Computed values

crystal & space group & case & functional & result \\
\hline
NbWAl & Cmcm & - & hybrid DFT (HSE06) & lowest zone-centre optic mode frequency (negative when imaginary) 72.70 cm⁻¹ \\
SnGeO$_4$ & Pmmm & +4.5% uniaxial strain along [100] & MACE-MPA-0 (machine-learned potential) & lowest zone-centre optic mode frequency (negative when imaginary) 90.58 cm⁻¹ \\
Lu$_2$ZrO$_5$ & C2/c & - & DFT (PBEsol) & lowest zone-centre optic mode frequency (negative when imaginary) 84.01 cm⁻¹; average electronic part of the relative permittivity 4.441; directionally averaged long-wavelength refractive index 2.107 \\
Cs$_2$HgGeSe$_4$ & I-42m & -3.6% uniaxial strain along [110] & DFT (r2SCAN) & lowest zone-centre optic mode frequency (negative when imaginary) 33.30 cm⁻¹; average electronic part of the relative permittivity 5.142; directionally averaged long-wavelength refractive index 2.268 \\